Q: What does r2SCAN meta-GGA give for TbZnSn intermetallic [P63/mmc, No. 194]?
A: The ρ_a(300 K) is 24 μΩ cm and the c-axis resistivity at 300 K is 60 μΩ cm.